Calculated properties

CrW2Ta3 (Cmmm) by r2SCAN -> elastic constant (C44) 61.3 GPa, elastic constant (C55) 74.7 GPa, elastic constant (C66) 96.7 GPa
MoAlO4 (Cmmm) by r²SCAN+U -> mean phonon frequency (Al) 384 cm-1, mean phonon frequency (Mo) 242 cm-1, mean phonon frequency (O) 486 cm-1